- Mo2Ni5Ir2 (P-1): r2SCAN energy above hull 89 meV/atom, cohesive energy 5.49 eV/atom, states at Fermi level 0.85 per eV per atom, unenhanced Sommerfeld coefficient 18.09 mJ/(mol K²), density 12.88 g/cm³, formation energy with spin-orbit coupling -0.070 eV/atom
- Cu2Si2As3P (C2, No. 5): r2SCAN vibrational entropy (50 K) 25.6 J/(mol K), vibrational entropy (100 K) 76.0 J/(mol K), vibrational entropy (200 K) 168.0 J/(mol K), vibrational entropy (298 K) 235.2 J/(mol K), vibrational entropy (600 K) 366.4 J/(mol K), vibrational entropy (1000 K) 466.4 J/(mol K)
- Sc2Zr3NbN6 (C2/m, No. 12): r2SCAN energy above hull 54 meV/atom, cohesive energy 6.95 eV/atom, states at Fermi level 0.25 per eV per atom, unenhanced Sommerfeld coefficient 7.2 mJ/(mol K²), density 6.48 g/cm³
- MnIrS3 (R-3): r2SCAN isochoric heat capacity (50 K) 22.0 J/(mol K), isochoric heat capacity (100 K) 58.0 J/(mol K), isochoric heat capacity (200 K) 97.5 J/(mol K), isochoric heat capacity (298 K) 111.0 J/(mol K), isochoric heat capacity (600 K) 121.0 J/(mol K), isochoric heat capacity (1000 K) 123.5 J/(mol K)
- HfZr2Rh (P4/mmm, No. 123): r2SCAN energy above hull 60 meV/atom, cohesive energy 6.21 eV/atom, states at Fermi level 1.03 per eV per atom, unenhanced Sommerfeld coefficient 9.72 mJ/(mol K²), density 9.62 g/cm³, formation energy with spin-orbit coupling -0.419 eV/atom
- rocksalt scandium monosulfide (ScS) (Fm-3m, No. 225): r2SCAN heat capacity at constant pressure at 300 K 46.8 J/(mol K), specific heat at 300 K 0.608 J/(g K), electrons part of heat capacity 0.8 J/(mol K)
- HfVCr2N2 (Amm2, No. 38): PBEsol+DMFT electronic heat capacity coefficient γ 27.102 mJ/(mol K²)
- CaAg3Sb2 (Immm, No. 71): r2SCAN energy above hull 86 meV/atom, cohesive energy 2.95 eV/atom, states at Fermi level 0.14 per eV per atom, unenhanced Sommerfeld coefficient 2.04 mJ/(mol K²), density 7.14 g/cm³, formation energy with spin-orbit coupling -0.316 eV/atom
- BaPd(SeO3)2 (C2/c, No. 15): r2SCAN vibrational entropy (50 K) 37 J/(mol K), vibrational entropy (100 K) 93 J/(mol K), vibrational entropy (200 K) 186 J/(mol K), vibrational entropy (298 K) 257 J/(mol K), vibrational entropy (600 K) 407 J/(mol K), vibrational entropy (1000 K) 528 J/(mol K)
- Zr2Fe2Ga (C2/m): PBEsol+DMFT electronic heat capacity coefficient γ 14.210 mJ/(mol K²)
- Ti3Sn (Pm-3m, No. 221): r2SCAN energy above hull 41 meV/atom, cohesive energy 4.63 eV/atom, states at Fermi level 0.84 per eV per atom, unenhanced Sommerfeld coefficient 7.88 mJ/(mol K²), density 5.91 g/cm³, formation energy with spin-orbit coupling -0.303 eV/atom; vs measured: Ti3Sn (P63/mmc): density = 6 g/cm³
- Sc3Cu2Zn (P4/mmm, No. 123): r2SCAN energy above hull 2 meV/atom, cohesive energy 3.87 eV/atom, states at Fermi level 0.65 per eV per atom, unenhanced Sommerfeld coefficient 9.24 mJ/(mol K²), density 5.19 g/cm³